Calculated properties

When SrCu2O2 [I41/amd] is calculated with PBEsol+D3, the mean atomic volume is 14 Å³ per atom.
We ran r2SCAN on AgZn2Ga [Imm2] and found that its unscreened Drude ħω_p is 8.01 eV, its lowest principal unscreened plasma frequency is 7.54 eV, its lowest plasmon energy is 11.82 eV, its plasmonic FOM (−Re ε/Im ε) at 633 nm is 1.2, its solar energy absorption of an opaque layer is 19 % and its visible light transmittance of a 10 nm film is 14 %.
We ran PET-OMAD-S (machine-learned potential) on Co2RuTa [No. 123] and found that its lowest q = 0 optical phonon frequency ν_opt (minus sign if imaginary) is 146.1 cm⁻¹.
When Ba2Ca2Ni3C5 [C2/m] is calculated with r2SCAN, the R at λ = 450 nm is 33 %, the R at λ = 550 nm is 33 %, the R at λ = 633 nm is 35 % and the R at λ = 650 nm is 36 %.